Q: What does r2SCAN+rVV10 with HSE06 band edges give for a Cd-on-Hg antisite defect in Hg3CdS4 (mercury cadmium sulfide) [I-42m] (4d position, fractional coordinates 0, 0.5, 0.25, optimal growth conditions for forming this defect)?
A: The defect formation energy at mid-gap is -0.07 eV.